Computed values

Crystal  Space group  System  Method  Calculated SOC-included offset of the absorption edge above Eg [eV]  n(589 nm) with SOC  Optical birefringence at λ = 589 nm with spin-orbit interaction
F8 Hg3 O2 Ta2  P1  gap: HSE06, wavelength: 589, thickness: 500  an independent-particle absorption spectrum with spin-orbit coupling (r2SCAN, with HSE06's shift)  0.04  2.62  1.860
Bi1 C2 Li1 O6  R3̄  gap: HSE06, wavelength: 589, thickness: 500  an independent-particle absorption spectrum with spin-orbit coupling (r2SCAN, with HSE06's shift)  0.09  2.02  0.270
Cs1 O1 Rb1  C2/m  gap: HSE06, wavelength: 589, thickness: 500  an independent-particle absorption spectrum with spin-orbit coupling (r2SCAN, with HSE06's shift)  0.55  2.07  0.101
Bi2AuGeSe5  P2/m  gap: own, wavelength: 589, thickness: 500  an independent-particle absorption spectrum with spin-orbit coupling (r2SCAN, with r2SCAN+rVV10's shift)  0.29  4.49  0.634